DFT results

At the r2SCAN+U level, Zn2FeTi2Sb(PO4)6 in P1 (remark: the magnetic order is undecided) shows a magnetization M of 0.14 μ_B/atom.

According to DFT (PBEsol), ordered Hg$_{0.6}$Zn$_{0.4}$Te in I-4m2 (remark: doubtful: two programs disagree under PBEsol) has a lowest ω$_{opt}$(Γ) (< 0 if imaginary) of 19.84 cm^-1.

According to r2SCAN+rVV10, C$_{4}$H$_{7}$K$_{3}$O$_{12}$P$_{2}$ in P-1 has a calculated smallest valence-to-conduction band separation at the same k-point of 5.53 eV.

According to DFT-LDA, the potassium nickel rhodium chloride KNiRhCl$_{6}$ in P-31m has a magnetization M of 0.22 μ_B/atom.

According to r2SCAN meta-GGA, the Y-Cu-Ga compound YCuGa in P6$_{3}$/mmc has a Fermi-level DOS projected onto Y 4d orbitals (per eV per Y atom) of 0.70, a Fermi-level DOS projected onto Cu 3d orbitals (per eV per Cu atom) of 0.15, a Fermi-level DOS projected onto Ga 4s orbitals (per eV per Ga atom) of 0.009 and a Fermi-level DOS projected onto Ga 4p orbitals (per eV per Ga atom) of 0.60.

According to N12, the (110) surface of CoV in Pm-3m (6.1 Å film) (remark: doubtful: it includes the strain energy of another functional's geometry) has a surface energy per unit area of 2.51 J/m^2.

According to r2SCAN+rVV10, the (10-11) surface of chromium tin selenide CrSn$_{3}$Se$_{6}$ in R3 (terminated by Sn over Se and, on the other side, terminated by Se over Sn) has a mean E$_{surf}$ of 0.46 J/m^2 and an isotropic part of the mean tensile surface stress of 0.7 N/m.

According to r2SCAN+rVV10, Pnma TiB(101) on Fm-3m Cu(111), fit 2 has a work of separation W$_{sep}$ of 3.61 J/m^2, a minimum distance across the interface d$_{min}$ of 2.07 angstrom and a contact potential of -1.61 eV.

According to r2SCAN+rVV10, K$_{2}$PuBr$_{2}$Cl$_{4}$ in C2/m has a saturation magnetisation μ_0M_s of 0.17 T.

At the r2SCAN meta-GGA level, the titanium tungsten carbide TiWC$_{2}$ in P6$_{3}$/mmc shows a rigidity modulus of 215 GPa and a Young's modulus of 524 GPa.

According to r2SCAN meta-GGA, the Ca-Pd-Zn-Ga compound CaPd$_{4}$ZnGa$_{2}$ in R-3m has an avg. Bader vol. (Ca) of 13.6 Å³, an avg. Bader vol. (Pd) of 20.1 Å³, an avg. Bader vol. (Zn) of 10.8 Å³ and an avg. Bader vol. (Ga) of 14.9 Å³.

At the vdW-DF2 level, TaGaOCl4 in C2, no. 5 shows a formation energy of -1.84 eV atom⁻¹.

According to r2SCAN meta-GGA, Sr(SH)I in P6$_{3}$mc has an electronic band gap at the r2SCAN level without SOC of 4.29 eV.

At the r2SCAN+rVV10 level, the gadolinium copper tin telluride GdCuSnTe$_{3}$ in Cmcm shows a VBM-referenced center of mass of the occupied Sn 5s partial DOS of -6.29 eV, a 5p-projected electron count per Sn site in the occupied bands of 1.7, a 5s-projected electron count per Te site in the occupied bands of 1.8, a VBM-referenced center of mass of the occupied Te 5s partial DOS of -11.18 eV, a 5p-projected electron count per Te site in the occupied bands of 4.5 and a VBM-referenced center of mass of the occupied Te 5p partial DOS of -2.64 eV.

At the r2SCAN+rVV10 level, the BP(110)/Ta$_{2}$O$_{5}$(110) interface shows a work of separation W$_{sep}$ of 0.801 J/m^2, a minimum distance across the interface d$_{min}$ of 1.48 angstrom and an interface dipole barrier of 1.35 eV.

At the r2SCAN meta-GGA level, the calcium iron boride CaFeB$_{4}$ in Cmmm shows a volume scaling exponent of the magnetic moment of 2.36 and a bulk modulus of 179 GPa.

At the HSE12 level, the titanium cobalt silicide TiCo$_{2}$Si in Fm-3m (remark: doubtful) shows a calculated band gap E$_{g}$ of 0.00 eV.

At the r2SCAN meta-GGA level, the Pt-Ag-Zn compound Pt$_{3}$AgZn$_{4}$ in Pmmm shows a spectral extent of optical hyperbolicity of 0.00 eV and a mean interband ε″ (800–2500 nm) of 24.

According to r2SCAN meta-GGA, the La-Au-Sn-Bi compound La$_{2}$Au$_{4}$SnBi in P-3m1 (remark: metallic, and in good metals electrons carry most of the heat) has a Pugh's ductility index (B/G) of 3.68, a speed of longitudinal sound waves of 3.08 km s⁻¹, a v$_{t}$ of 1.37 km s⁻¹, a Debye sound velocity v$_{D}$ of 1.55 km s⁻¹, a Debye temperature T$_{D}$ of 158 K and a theoretical minimum κ$_{L}$ of 0.38 W/m-K.

According to r2SCAN+rVV10, the potassium promethium telluride KPmTe$_{4}$ in P4/nbm has an electron band mass of 0.54 m₀.

At the r2SCAN with HSE06 band edges level, interstitial H in HfTiO4 in P-1 (remark: further charges may be stable) shows a (0/+) defect level above the top of the valence band of 4.04 eV and a (0/+) defect level below the bottom of the conduction band of 0.87 eV.

According to r2SCAN meta-GGA, the Ca-Pd-In compound CaPd$_{6}$In$_{5}$ in Cmmm has an avg. Bader vol. (Ca) of 12.0 Å³, an avg. Bader vol. (Pd) of 19.7 Å³ and an avg. Bader vol. (In) of 17.1 Å³.

At the r2SCAN+U level, RbInNpCl6 in P42nm shows a μ_Np of 2.89 μB.

According to PET-OMAD-S (machine-learned potential), the (001) surface of nickel zinc silicide Ni$_{8}$ZnSi$_{2}$ in Immm (slab thickness = 15.8 Å) has a surface energy per unit area of 2.49 J/m^2.